First-principles data

In3MgBa3 (space group C2/m) | r²SCAN | plasma frequency 1.85 eV | rms Fermi velocity 2.29 ×10⁵ m/s | resistivity times mean free path 36.5 ×10⁻¹⁶ Ω m² | lowest plasma frequency 1.59 eV | highest plasma frequency 2.24 eV | resistivity times mean free path along best axis 24.7 ×10⁻¹⁶ Ω m²
body-centered cubic vanadium | HSE | density of states within about 0.4 eV of the Fermi level 1.272 states/eV per atom
strontium metavanadate (space group C2/m) | r²SCAN | nearest neighbours (V–O) 1.62 Å | nearest neighbours (Sr–O) 2.47 Å
Ba2CaB2O6 (space group R-3m) | r2SCAN with spin–orbit coupling | valence spin splitting 0.00 meV | valence spin splitting coefficient α 0.00 eV Å | conduction spin splitting 0.00 meV | conduction spin splitting coefficient α 0.00 eV Å
Pt9Ti2Sc (space group P4/mmm) | r²SCAN | quadrupole coupling size (Ti) 1.39 MHz | highest NQR line (Ti) 0.298 MHz
Mo(110)/1L-BiOBr junction | r2SCAN+rVV10 with HSE06 band edges (remark: this method failed a lab check: a barrier's change between two contacts, against spectra) | hole barrier 3.75 eV
ThCuAsO (space group P4/nmm) | SG4 | elastic constant C33 170.0 GPa | elastic constant C44 84.36 GPa | Poisson's ratio (Hill average) 0.274 | longitudinal speed of sound in a polycrystal 4.920 km/s | transverse speed of sound in a polycrystal 2.744 km/s | elastic Debye temperature 360.7 K
IrNiHf (space group Cmcm) | r²SCAN | interband ε2 (0.5 eV) 34 | interband ε2 (0.75 eV) 28 | interband ε2 (1 eV) 30 | interband ε2 (1.25 eV) 29 | interband ε2 (1.5 eV) 25 | interband ε2 (2 eV) 28
InCa4O5 (space group I4/m) | r²SCAN | mean Bader charge (Ca) 1.54 e | mean Bader charge (In) 1.19 e | mean Bader charge (O) -1.47 e
AlInAs2(112) [zincblende (110)]/Ge(110) stack, fit 2 | r2SCAN+rVV10 | work of separation 1.99 J/m² | shortest distance across 2.45 Å | interface dipole -0.29 eV
Bi2GeTe4 (space group R-3m) | HSE06 with spin–orbit coupling | undoped carriers of each sign (300 K) 3.6e+17 per cm³ | undoped carriers of each sign (600 K) 5e+18 per cm³ | undoped carriers of each sign (900 K) 2e+19 per cm³
Mn2CaP2 (space group I4/mmm), +1% biaxial strain in the (001) plane | TM | theoretical band gap 0.00 eV